Calculated properties

Ag2In (Cmcm) / r²SCAN / cell volume: 227.2 Å³ / number of atoms in the cell: 12 / volume per atom: 18.93 Å³
Hf5OsGe3 (P63/mcm) / GGA-PBEsol / cell volume: 328.5 Å³ / number of atoms in the cell: 18
VWO5 (I4mm) / GGA-PBE / cell volume (14 atoms): 236.7 Å³ / volume per atom: 16.91 Å³
NiAs-type FeTe / SevenNet-l3i5 (machine-learned potential) / cell volume (4 atoms): 73.91 Å³
CdO (P42/mnm) / LAK / cell volume (8 atoms): 143.1 Å³
Al4SbAs3 (P-43m) / MACE-MPA-0 (machine-learned potential) / cell volume: 197.9 Å³ / number of formula units Z: 1
Ba3ZrTi2O9 (Pmm2) / GGA-PBE / cell volume: 209.6 Å³ / number of formula units Z: 1
HfZrAs4 (Pmn21) / MACE-MPA-0 (machine-learned potential) / cell volume: 227.6 Å³ / number of formula units Z: 2
Ba2CP2Br2 (C2/m) / r²SCAN / cell volume: 468.7 Å³ / number of formula units Z: 2
TlKCl2 (R-3m) / WC / cell volume (hexagonal axes): 370.0 Å³ / number of atoms in the cell: 12
MnRhPd6 (P4/mmm) / GGA-PBEsol (remark: doubtful) / cell volume (Z = 1): 115.0 Å³
WMoRh4 (C2/m) / r²SCAN / cell volume: 171.5 Å³ / number of formula units Z: 2
CdPbTe2 (R3m) / BEEF-vdW / cell volume (hexagonal axes, 24 atoms): 1032 Å³
K2Sn2Se5 (C2/c) / r2SCAN+rVV10 / cell volume (Z = 4): 1067 Å³ / volume per atom: 29.63 Å³
LiCu2TaSeS3 (Cm) / r²SCAN / cell volume: 373.4 Å³ / number of atoms in the cell: 16
KFeHBP2O9 (P-1) / r2SCAN+U / cell volume: 342.6 Å³ / number of formula units Z: 2